Simulation summary

- PbAs2O6 in P63/mcm: r²SCAN unit cell volume (18 atoms) 228.8 Å³, volume per atom 12.71 Å³
- AlIn5N2As3Sb in P1: PBE unit cell volume 289.4 Å³, number of formula units Z 1